First-principles data

* H2InIBr4 [P1]: r2SCAN+D4 mixing enthalpy with respect to P1 H2InI5 and P1 H2InBr5 11.66 meV/atom